Computed values

According to r2SCAN, orthorhombic Mg2O4Pt (Cmmm) has a unit cell volume (Z = 2) of 154.3 Å³. According to r2SCAN+U, ZnMnSnF6 (P-31c) has a unit cell volume (18 atoms) of 261.0 Å³ and a volume per atom of 14.50 Å³. At the r2SCAN+U level, LuCrO3 (Pnma) shows a unit cell volume of 212.8 Å³ and a number of formula units Z of 4. According to HSE06, monoclinic calcium ferrate(IV) has a unit cell volume of 211.8 Å³ and a number of formula units Z of 4. At the HSE06 level, monoclinic Bi2La2Lu2PSb (P2/m) shows a unit cell volume of 244.9 Å³, a number of formula units Z of 1 and a volume per atom of 30.61 Å³. According to MACE-MPA-0 (machine-learned potential), monoclinic AgAu2In3Sn6 (Cm) has a unit cell volume of 611.1 Å³ and a number of atoms in the cell of 24. At the r2SCAN level, rhombohedral Al5Mn7Ni8 (R3m) shows a unit cell volume (hexagonal axes, 60 atoms) of 739.2 Å³. At the PET-OMAD-S (machine-learned potential) level, orthorhombic GeMoSi3W (Amm2) shows a unit cell volume of 164.5 Å³, a number of atoms in the cell of 12 and a volume per atom of 13.71 Å³. At the r2SCAN level, rhombohedral Hg3SeTe4Zn2 (R3m) shows a unit cell volume (hexagonal axes) of 943.4 Å³ and a number of atoms in the cell of 30. At the PET-OMat-S (machine-learned potential) level, Zr2RuZn (P4/mmm) shows a unit cell volume of 72.37 Å³ and a number of formula units Z of 1. According to MACE-MPA-0 (machine-learned potential), Hf3Fe2CoPt6 (C2/m) has a unit cell volume of 368.3 Å³ and a number of atoms in the cell of 24. According to MACE-MPA-0 (machine-learned potential), tetragonal AlGa2InP4 (P-42m) has a unit cell volume of 178.5 Å³ and a number of formula units Z of 1. At the PBE+D3(BJ) level, trigonal Ge2S3Se (P3m1) shows a unit cell volume (6 atoms) of 119.9 Å³. At the r2SCAN level, orthorhombic Al2Cr (Cmcm) shows a unit cell volume of 169.4 Å³, a number of formula units Z of 4 and a volume per atom of 14.12 Å³. According to HSE06, cubic AlCu2Pd (F-43m) has a unit cell volume of 211.1 Å³ and a number of atoms in the cell of 16. At the r2SCAN+rVV10 level, monoclinic Ac2PmRb3Se6 (C2/m) shows a unit cell volume (Z = 2) of 828.0 Å³. At the r2SCAN+D3(BJ) level, monoclinic Hf3S8Zr (C2/m) shows a unit cell volume of 547.9 Å³ and a number of atoms in the cell of 24. According to r2SCAN, BaPtCdGa2 (I-4m2) has a unit cell volume (10 atoms) of 230.8 Å³. According to r2SCAN, cubic BaH6IrTl (F-43m) has a unit cell volume (36 atoms) of 523.4 Å³. According to HSEsol, tetragonal digallium pentatelluride (I4/m) has a unit cell volume of 429.5 Å³ and a number of atoms in the cell of 14. According to rMS-RPBEl, monoclinic Al2GaHf2W (C2/m) has a unit cell volume (12 atoms) of 207.4 Å³ and a volume per atom of 17.28 Å³. At the r2SCAN level, tetragonal Ni24OsRu3Zn4 (P4/mmm) shows a unit cell volume (32 atoms) of 361.6 Å³ and a volume per atom of 11.30 Å³. According to r2SCAN, orthorhombic AgBiCu2 (Pmmn) has a unit cell volume (8 atoms) of 143.5 Å³. According to optB88-vdW, rhombohedral N3TaW2 (R32) has a unit cell volume (hexagonal axes) of 188.8 Å³ and a number of atoms in the cell of 18. According to r2SCAN, rhombohedral In2Li3 (R-3m) has a unit cell volume (hexagonal axes, Z = 3) of 284.1 Å³. According to r2SCAN+rVV10, monoclinic As3Cd2Sr2 (C2/m) has a unit cell volume (28 atoms) of 730.0 Å³ and a volume per atom of 26.07 Å³. At the r2SCAN level, trigonal O6Sn2Zr (P-31m) shows a unit cell volume (9 atoms) of 110.0 Å³. According to r2SCAN, cubic DyGa3 (Pm-3m) has a unit cell volume of 75.72 Å³ and a number of formula units Z of 1. According to LDA, orthorhombic dilithium metasilicate (Cmc21) has a unit cell volume (Z = 4) of 225.8 Å³ and a volume per atom of 9.409 Å³. According to r2SCAN, orthorhombic CdCu2Se2Te2Ti (Fmm2) has a unit cell volume of 832.2 Å³ and a number of atoms in the cell of 32. At the r2SCAN level, tetragonal CoMo (P4/mmm) shows a unit cell volume of 26.28 Å³ and a number of formula units Z of 1. At the PBE level, monoclinic CoMo2PtSi8 (P2/m) shows a unit cell volume of 182.6 Å³ and a number of atoms in the cell of 12.